Computed values

[r2SCAN+rVV10] ε-GaTe [P-6m2]: electron mass (in the ab plane) = 0.27 m_e, electron mass (along c) = 1.4 m_e